crystal; space group; case; functional; remark; result
SnAg₃I₂F₆; #12; recoil-free γ-ray resonance absorption by tin-119; r2SCAN; -; "isomeric shift of Sn referred to CaSnO₃ or SnO₂ -0.20 mm/s; quadrupole splitting ΔE_Q of Sn -0.28 mm/s; EFG tensor eigenvalue V_zz for Sn 3.40 ×10²¹ V/m²; η_Q(Sn) 0.12"
barium chromium nitride Ba₃CrN₃; #176; positive charge carriers (holes); r2SCAN+SOC; The undoped crystal's own electrons and holes change the coefficient by 10 μV/K or more up to 10²⁰ per cm³ at 300 K, up to 10²¹ at 600 K and up to 10²¹ at 900 K, and the second set's often at heavier doping and lower temperature too. Those values, of which some even have their sign reversed, hang on the overlap, and on giving electrons and holes the same relaxation time. r2SCAN can close a real gap. HSE06 gives these bands no gap; "Seebeck coefficient at room temperature and a carrier concentration of 1e+18 cm⁻³ -14 uV/K; Seebeck coefficient at room temperature and a carrier concentration of 1e+19 cm⁻³ -14 uV/K; Seebeck coefficient at room temperature and a carrier concentration of 1e+20 cm⁻³ -13 uV/K; Seebeck coefficient at room temperature and a carrier concentration of 1e+21 cm⁻³ -15 uV/K"
V6AuGa; Pm-3; -; r2SCAN; -; ΔH_f -0.18 eV per atom
α-PbO2-type GeO2; Pbcn; holes; r2SCAN+SOC; -; "Seebeck coefficient at 900 K and a carrier concentration of 1e+18 cm⁻³ 898 uV/K; Seebeck coefficient at 900 K and a carrier concentration of 1e+19 cm⁻³ 700 uV/K; Seebeck coefficient at 900 K and a carrier concentration of 1e+20 cm⁻³ 502 uV/K; Seebeck coefficient at 900 K and a carrier concentration of 1e+21 cm⁻³ 308 uV/K"
aluminum gallium telluride AlGa₃Te₆; #148; -; SG4; -; ΔH_f -0.16 eV per atom
YZrAg₆ intermetallic; #25; -; r2SCAN; -; "unscreened plasma frequency 3.69 eV; rms band velocity at the Fermi level 4.35 ×10⁵ m/s; ρλ 17.6 ×10⁻¹⁶ Ω m²; smallest principal plasma frequency 3.03 eV; maximum plasma energy ħω_p 4.52 eV; resistivity–mean free path product along the best axis 12.3 ×10⁻¹⁶ Ω m²"
Y₃Mg₃Pd₂Al intermetallic; #189; -; r2SCAN; -; "bare conduction-electron plasma energy E_p 3.82 eV; minimum Drude plasma frequency over polarization directions 2.66 eV; lowest volume plasmon energy E_p 12.05 eV; localized surface plasmon resonance quality factor −ε_1/ε_2 at 633 nm 0.40; solar absorptance of an opaque sample 35 %; daylight transmission at 10 nm thickness 27 %"
a-ITZO (In:Zn:Sn = 56:23:21); -; -; r2SCAN; a learned potential made the glass; dielectric constant κ (static) 15.543
FeInB₂O₆; #148; -; r2SCAN+U; -; "electron effective mass for density of states calculations 18 m0; effective conduction band density of states (300 K) 1.9e+21 per cm³; energy offset of the next same-spin conduction band 0.00 eV; effective mass of holes 2.0 m0; m*_DOS,h 2.5 m0; effective density of states for holes at room temperature 1e+20 per cm³"
CdMgGe₂As₄; #82; (0 0 1) facet, a half-occupied layer of As termination above MgGe, from the bulk band edges; HSE06; -; VBM depth below vacuum 5.41 eV
SrMgCrP₂O₈; #2; -; r2SCAN+U; -; "average Sr Bader charge 1.71 e; average Mg Bader charge 1.78 e; average Cr Bader charge 1.50 e; average P Bader charge 3.87 e; average O Bader charge -1.59 e"
manganese cobalt germanide MnCoGe; #194; -; PBEsol+DMFT; -; "largest long-lived d-shell local moment in the paramagnetic state 2.744 μB; largest instantaneous d-shell moment m_inst 3.090 μB"